Formula, Symmetry, Method, Theoretical G0W0 band gap without excitonic effects [eV]
RbSnCl3, Pnma, "G0W0@r²SCAN, before the exciton", 2.97
wurtz-kesterite Li2ZnGeSe4, -, "G0W0@r²SCAN, before the exciton", 3.46
NaYSi2O6, P21/c, "G0W0@r²SCAN, before the exciton", 7.95
Li2TiO3 (lithium metatitanate), "Imm2, no. 44", "G0W0@r²SCAN, before the exciton", 4.79